DFT results

CsF7Xe [P2_13] was studied in r²SCAN, where its hydrostatic piezoelectric coefficient d_h equals 0.0 pC/N, its largest shear piezoelectric strain constant equals 9.1 pC/N and its k²_max (thickness-shear mode) equals 1.0 %.

Within r²SCAN+rVV10, Li2O3Te [Cmc2_1] is found to have a hydrostatic piezoelectric coefficient d_h of 23.4 pC/N, a lowest eigenvalue of the piezoelectric strain tensor d_3jk (field along polar axis 3) of -30.0 pC/N, a largest shear piezoelectric strain constant of 74.3 pC/N and a k²_max (thickness-shear mode) of 40.6 %.

Within r²SCAN+rVV10, LiSSe6SiY3 [P2_1] is found to have a hydrostatic piezoelectric coefficient d_h of 13.0 pC/N, a lowest eigenvalue of the piezoelectric strain tensor d_3jk (field along polar axis 3) of -22.3 pC/N, a largest shear piezoelectric strain constant of 61.8 pC/N and a k²_max (thickness-shear mode) of 25.0 %.

Br3Cl3Li4Na2 [Cm] was studied in r²SCAN, where its hydrostatic piezoelectric coefficient d_h equals 16.4 pC/N, its largest shear piezoelectric strain constant equals 107.5 pC/N and its k²_max (thickness-shear mode) equals 43.5 %.

AgF6Na2Tl [R3] was studied in r²SCAN, where its hydrostatic piezoelectric coefficient d_h equals 8.0 pC/N, its lowest eigenvalue of the piezoelectric strain tensor d_3jk (field along polar axis 3) equals 0.4 pC/N, its largest shear piezoelectric strain constant equals 7.2 pC/N and its k²_max (thickness-shear mode) equals 1.0 %.

KIO3 [Pna21] was studied in r²SCAN, where its hydrostatic piezoelectric coefficient d_h equals 11.3 pC/N, its lowest eigenvalue of the piezoelectric strain tensor d_3jk (field along polar axis 3) equals -17.1 pC/N, its largest shear piezoelectric strain constant equals 28.8 pC/N and its k²_max (thickness-shear mode) equals 11.1 %.

Within r²SCAN, CuDy3GeS7 [P6_3] is found to have a hydrostatic piezoelectric coefficient d_h of 19.9 pC/N, a lowest eigenvalue of the piezoelectric strain tensor d_3jk (field along polar axis 3) of -22.4 pC/N, a largest shear piezoelectric strain constant of 68.3 pC/N and a k²_max (thickness-shear mode) of 27.9 %.

Within r²SCAN, CaFNSr [R3m] is found to have a hydrostatic piezoelectric coefficient d_h of 4.1 pC/N, a lowest eigenvalue of the piezoelectric strain tensor d_3jk (field along polar axis 3) of -1.2 pC/N, a largest shear piezoelectric strain constant of 22.9 pC/N and a k²_max (thickness-shear mode) of 6.8 %.

MgNa2S4Si [Pc] was studied in r²SCAN, where its hydrostatic piezoelectric coefficient d_h equals 12.6 pC/N, its largest shear piezoelectric strain constant equals 56.1 pC/N and its k²_max (thickness-shear mode) equals 25.0 %.

Within r²SCAN+rVV10, CsKS2Te [Cmc2_1] is found to have a hydrostatic piezoelectric coefficient d_h of 12.8 pC/N, a lowest eigenvalue of the piezoelectric strain tensor d_3jk (field along polar axis 3) of -8.1 pC/N, a largest shear piezoelectric strain constant of 19.3 pC/N and a k²_max (thickness-shear mode) of 5.6 %.

Within r²SCAN, F3KPb [R3c] is found to have a hydrostatic piezoelectric coefficient d_h of 4.3 pC/N, a lowest eigenvalue of the piezoelectric strain tensor d_3jk (field along polar axis 3) of -9.5 pC/N, a largest shear piezoelectric strain constant of 106.2 pC/N and a k²_max (thickness-shear mode) of 42.3 %.

Sr7H12Br2 [P-6] was studied in r²SCAN, where its hydrostatic piezoelectric coefficient d_h equals 0.0 pC/N, its largest shear piezoelectric strain constant equals 4.7 pC/N and its k²_max (thickness-shear mode) equals 0.7 %.